According to r²SCAN+D4, Bi3SbS6 (space group P21/m) has a total spin moment of 0.00 μB/formula unit.

According to HSE06+D3, beta-Nb3Br8 (remark: in its own antiferromagnetic order) has a total spin moment of 0.00 μB/formula unit.

According to r2SCAN, orthorhombic Sr3As4 (space group Fdd2) has a total spin moment of 0.00 μB/formula unit.

At the WC level, cubic CaCu3V4O12 (space group Im-3) shows a total spin moment of 0.10 μB/formula unit.

At the r²SCAN+U level, monoclinic Pb2Cu(AsO4)2 (space group C2/m) shows a total spin moment of 0.00 μB/formula unit.

At the HSE06 level, tetragonal Cu2GaBS4 (space group I-42m) shows a total spin moment of 0.00 μB/formula unit.

According to r²SCAN+U, BiPuO4 (space group I41/amd) has a total spin moment of 3.2 μB/formula unit.

According to r²SCAN+rVV10, orthorhombic HgGaS2Cl (space group Pca21) has a total spin moment of 0.00 μB/formula unit.

According to HSE06, trigonal CsY(SO4)2 (space group P-3) has a total spin moment of 0.00 μB/formula unit.

At the PBE level, orthorhombic CsYbI3 (space group Pnma) shows a total spin moment of 0.00 μB/formula unit.

At the r2SCAN level, cubic ZrOs2B (space group Pm-3m) shows a total spin moment of 0.00 μB/formula unit.

According to r²SCAN+D4, cubic HgIBr (space group P213) has a total spin moment of 0.00 μB/formula unit.

At the rev-vdW-DF2 level, hexagonal CsSnP (space group P63mc) shows a total spin moment of 0.00 μB/formula unit.

According to r2SCAN, triclinic CuSc15O16(SeO3)8 (space group P1) has a total spin moment of 2.00 μB/formula unit.

According to SOGGA, orthorhombic Co2Pd2Ni3 (space group Imm2) (remark: another spin order may be lower) has a total spin moment of 6.30 μB/formula unit.

At the HSE06 level, Hf4MnFe3 (space group P4/mmm) shows a total spin moment of 0.66 μB/formula unit.